DFT results

Task: estimate the r²SCAN result for the (001) surface of YPtGa in Pnma (ending in Y over Pt).
Answer: γ_surf 1.61 J m⁻²

Task: estimate the HSE06 result for barium-site lanthanum in Cu2BaGeSe4 in P3121.
Answer: (+1/0) donor level above the valence band 1.66 eV and donor ionization energy (+1/0) 0.01 eV

Task: estimate the Stillinger-Weber (force field) result for Zn3STe2 in C222 (remark: doubtful: it relaxed to a cell whose proportions differ from the given one's by over 8%).
Answer: lowest zone-center optical phonon frequency (negative if imaginary) 46.67 cm-1

Task: estimate the r²SCAN result for Ni3Sc4Si in Pmm2.
Answer: first-neighbor distance r(Ni–Si) 2.42 angstrom, shortest Ni–Ni distance 2.48 angstrom and first-neighbor distance r(Sc–Ni) 2.66 angstrom

Task: estimate the r²SCAN result for RuMg4Y5 in P4/mmm.
Answer: imaginary dielectric function ε_2 (interband only) at 0.5 eV 55, imaginary dielectric function ε_2 (interband only) at 0.75 eV 34, imaginary dielectric function ε_2 (interband only) at 1 eV 24, imaginary dielectric function ε_2 (interband only) at 1.25 eV 20, imaginary dielectric function ε_2 (interband only) at 1.5 eV 18 and imaginary dielectric function ε_2 (interband only) at 2 eV 15

Q: What does r2SCAN+rVV10 give for In3PaSn2Te6 in C2/m?
A: The E_above_hull is 64 meV per atom, the E_coh is 3.53 eV per atom, the ρ_calc is 6.51 g/cc and the E_form (SOC) is -0.464 eV per atom.

Q: What does r2SCAN+rVV10 with HSE06 band edges give for trigonal Se (10-10) on orthorhombic BaCu2Se2 (101)?
A: The valence-band offset (Se minus BaCu2Se2) is -0.652 eV and the conduction-band offset (Se minus BaCu2Se2) is -0.766 eV.

Q: What does HISS give for the (11-20) surface of CoAuIn3 in P3m1 (4.5 Å film) (remark: doubtful: it includes the strain energy of another functional's geometry)?
A: The γ_surf is 0.95 J m⁻².

Task: estimate the r²SCAN result for RuCo2Cr in P4/mmm.
Answer: local magnetic moment on Cr -2.80 μ_B, local magnetic moment on Co 1.80 μ_B and local magnetic moment on Ru 1.16 μ_B

Q: What does PET-OMat-S (machine-learned potential) give for ordered FeGa4Al0.5In0.5 in I4/m (remark: doubtful: the cell and its end members may not have kept one structure)?
A: The excess enthalpy over a mechanical mixture of I4/mcm FeGa4Al and I4/mcm FeGa4In is 5.871 meV per atom.

Task: estimate the r2SCAN+U result for NpCs2I4Cl2 in C2/m.
Answer: Np spin moment magnitude (with SOC) 2.79 μ_B

Task: estimate the r2SCAN+rVV10 result for GeAsTe3 in P21/m (at 300 K).
Answer: median mean free path of heat-carrying phonons 7.4 nm, median group velocity of heat-carrying phonons 1.5 km s⁻¹ and median relaxation time of heat-carrying phonons 4.9 ps

Q: What does LDA give for ZrSiC2 in P3m1?
A: The lowest zone-center optical phonon frequency (negative if imaginary) is 171.3 cm-1.

Q: What does r²SCAN give for ordered Pd3In0.5Ga0.5 in P4/mmm?
A: The reflectivity (450 nm) is 59 %, the reflectivity (550 nm) is 67 %, the reflectivity (633 nm) is 67 % and the reflectivity (650 nm) is 66 %.

Q: What does r²SCAN give for AlNb4C3 MAX phase?
A: The DOS within ~0.4 eV of E_F is 0.312 states/eV per atom.

Task: estimate the r2SCAN shifted to the HSE06 gap result for Sr2O(CN2) in R-3m.
Answer: long-wavelength refractive index 1.81, high-frequency dielectric constant ε_∞ 3.29, index of refraction at 589 nm 1.85, birefringence in the long-wavelength limit 0.328, optical birefringence at 589 nm 0.356 and constringence 33

Q: What does r²SCAN give for Hf3ScN4 in Pm-3m?
A: The average volume per atom is 11.5 Å³ per atom.

Task: estimate the r²SCAN result for melilite-type Be2La2GeO7 (at 300 K).
Answer: 50% thermal conductivity accumulation frequency 54 cm-1 and 90% thermal conductivity accumulation frequency 136 cm-1

Task: estimate the r²SCAN result for the neutral cadmium vacancy in CdCu2O4 in I41/a (Cd-rich).
Answer: E_form 6.27 eV

Task: estimate the r2SCAN+rVV10 result for PdSiSe3 in C2/m.
Answer: E_above_hull 0.0 meV per atom, E_coh 3.93 eV per atom and ρ_calc 5.17 g/cc

Q: What does PBEsol give for ScInLi2Se3S in P1?
A: The lowest zone-center optical phonon frequency (negative if imaginary) is 62.01 cm-1, the average ε_∞ is 5.511 and the polarization-averaged long-wavelength refractive index is 2.348.

Task: estimate the PBEsol+DMFT result for Cu2CrSiSe4 in Pmn21 (+2.4% biaxial strain in the (100) plane).
Answer: largest lasting magnetic moment of any d shell in the paramagnetic regime 4.492 μ_B and largest equal-time local magnetic moment of any d shell 4.554 μ_B

Task: estimate the r²SCAN result for ScNi5 in Cmmm.
Answer: principal EFG component V_zz at the Sc site 0.13 ×10²¹ V/m², scandium electric field gradient (EFG) asymmetry parameter 0.04, abs(C_Q) for Sc 0.695 MHz and Sc NQR frequency ν_NQR (highest line) 0.149 MHz

Q: What does r²SCAN give for Co2InGa in P4/mmm?
A: The single-crystal elastic constant C11 is 204 GPa, the single-crystal elastic constant C12 is 93.7 GPa, the single-crystal elastic constant C13 is 106 GPa, the single-crystal elastic constant C33 is 183 GPa, the single-crystal elastic constant C44 is 93.3 GPa and the single-crystal elastic constant C66 is 91.4 GPa.